BaSrSi2O6 (C2/c)
functional: r2SCAN
net magnetic moment: 0.00 μB per formula unit